With PBE+D3(BJ), we obtain for monoclinic ordered MoSe0.5Te1.5 (space group Pm) a unit-cell volume of 278.2 Å³, a number of atoms in the cell of 12 and a volume per atom of 23.18 Å³.
Calculations on tetragonal Ga2ZnGeP4 (space group I-42m) with r2SCAN+rVV10 yield a conventional cell volume (16 atoms) of 318.2 Å³.
With GGA-PBE, we obtain for orthorhombic CoFe (space group Cmmm) a unit cell volume (Z = 2) of 45.64 Å³ and a volume per atom of 11.41 Å³.
Calculations on monoclinic In5TlSe8 (space group C2/m) with r2SCAN+rVV10 yield a volume of the unit cell (28 atoms) of 752.6 Å³ and a volume per atom of 26.88 Å³.
Calculations on trigonal Ti6O (space group P-31m) with optB86b-vdW+U yield a cell volume (Z = 1) of 112.1 Å³ and a volume per atom of 16.01 Å³.
Calculations on hexagonal InSH (space group P-6m2) with r²SCAN yield a cell volume V of 43.54 Å³, a number of formula units Z of 1 and a volume per atom of 14.51 Å³.
With MACE-MPA-0 (machine-learned potential), we obtain for Ga2Hf2O7 (space group C2/m) a volume of the unit cell (22 atoms) of 279.0 Å³.
With HSE, we obtain for hexagonal SnLaAg (space group P6_3/mmc) a unit cell volume (6 atoms) of 162.8 Å³.
With HSE, we obtain for cubic Y3MgO (space group Pm-3m) a cell volume (Z = 1) of 112.7 Å³.
With GGA-PBEsol, we obtain for anti-CdI2-type Ti2O a conventional cell volume of 35.72 Å³ and a number of formula units Z of 1.
Calculations on chalcopyrite AlCuSe2 with r2SCAN+D3(BJ)-ATM yield a unit cell volume of 341.6 Å³ and a number of formula units Z of 4.
With r²SCAN, we obtain for triclinic Fe3Co5Ca4Sr4O24 (space group P1) a cell volume of 431.6 Å³ and a number of formula units Z of 1.